First-principles data

According to r2SCAN, CoIr3 (R-3m) has an E_above_hull of 31 meV atom⁻¹, a cohesive energy of the solid of 6.49 eV atom⁻¹, a D(EF) of 0.91 per eV per atom, a Sommerfeld constant without mass enhancement of 8.52 mJ/(mol K²), a ρ of 19.54 g/cm3 and an E_form (SOC) of 0.025 eV atom⁻¹. According to r2SCAN, Zr9S2 (I41/amd) has a vibrational entropy S_vib at T = 50 K of 31 J/(mol K), a vibrational entropy S_vib at T = 100 K of 117 J/(mol K), a vibrational entropy S_vib at T = 200 K of 262 J/(mol K), a vibrational entropy S_vib at T = 298 K of 362 J/(mol K), a vibrational entropy S_vib at T = 600 K of 547 J/(mol K) and a vibrational entropy S_vib at T = 1000 K of 686 J/(mol K).